Q: What does the RPA on the spins' coupling (on r2SCAN+U's orbitals) give for Fe(CH6N3)2(SO4)2F (space group C2/c, monoclinic)?
A: The lead of parallel spins by the RPA is -27 meV per magnetic atom and the coupling across one anion by the RPA is -13.7 meV.